Crystal & Space group & Case & Method & Result \\
\hline
hexagonal CsCdBr$_{3}$ & - & point defect O$_\text{Br}$ & r2SCAN+rVV10 with HSE06 band edges & zero-phonon line (ZPL) for electron capture at q = 0 2.20 eV; ⟨ħω⟩ (e⁻ capture, initial q = 0) 20 meV; classical nonradiative multiphonon (NMP) barrier for electron capture in charge state 0 0.11 eV \\
La$_{4}$Cu$_{4}$O$_{4}$SeS$_{3}$ & #99 & - & r2SCAN & La RMS displacement per axis at 298 K 0.074 Å; Cu RMS displacement per axis at 298 K 0.141 Å; O RMS displacement per axis at 298 K 0.083 Å; Se RMS displacement per axis at 298 K 0.092 Å; S RMS displacement per axis at 298 K 0.096 Å \\
C$_{15}$H$_{10}$BrClO$_{3}$ & #2 & - & r2SCAN+rVV10 & E$_{hull}$ 251 meV atom⁻¹; atomization energy per atom 5.19 eV/atom; ρ 1.77 g cm⁻³ \\
Gd2Cu2O2TeSe & P4mm & - & r2SCAN & shortest Gd–O distance 2.28 Å; shortest Cu–Se distance 2.49 Å; shortest Cu–Te distance 2.66 Å \\
ZnTe & F-43m & F on Te's site & DD-RSH-CAM & transition level ε(-1/+1) measured from the VBM 1.57 eV; transition level ε(-1/+1) measured down from the CBM 1.23 eV \\
YAgSe$_{2}$ & #113 & - & r2SCAN + SOC & intrinsic Seebeck coefficient at 900 K with DOS scattering -245 μV K⁻¹ \\
Hg$_{7}$S$_{3}$Te$_{4}$ & #44 & - & Stillinger-Weber (force field) & lowest q = 0 optical phonon frequency ν$_{opt}$ (minus sign if imaginary) 26.04 cm-1 \\
In$_{2}$S$_{3}$ & #167 & - & r2SCAN & electron Fröhlich coupling constant 0.464; conduction-band polaron binding energy 17 meV; electron polaron effective mass 0.11 m_e; dimensionless Fröhlich hole–phonon coupling constant 1.34; E$_{b}$ (hole polaron) 48 meV; hole-polaron mass m$_{pol}$ 1.0 m_e \\